DFT results

C₁₂H₁₁NO₆ (P1̄, triclinic) was studied in r2SCAN+rVV10, where its convex hull distance ΔE_hull equals 356 meV/atom, its atomization energy per atom equals 4.96 eV atom⁻¹ and its volumetric mass density equals 1.57 g/cm3.
Within r2SCAN+U, MgVP₂O₇ (P1̄, triclinic) is found to have a convex hull distance ΔE_hull of 18 meV/atom and a volumetric mass density of 3.44 g/cm3.